Within r²SCAN with independent particles and HSE06's gap, NaMg4AlP4 in C2/m (gap: HSE06, wavelength: 589, thickness: 500) is found to have a polarization anisotropy of the absorption onset of 0.22 eV, an optical absorption coefficient α at 589 nm of 0.02 per μm, a theoretical maximum solar cell efficiency for a film 500 nm thick of 5.5 % and an electronic contribution to the relative permittivity at the independent-particle level of 7.30.
magnesium metaborate in C2/c (gap: HSE06, wavelength: 157, thickness: 500) was studied in r²SCAN with independent particles and HSE06's gap, where its polarization anisotropy of the absorption onset equals 0.55 eV, its optical absorption coefficient α at 157 nm equals 0.00 per μm, its electronic contribution to the relative permittivity at the independent-particle level equals 2.77 and its Abbe number V$_d$ equals 108.1.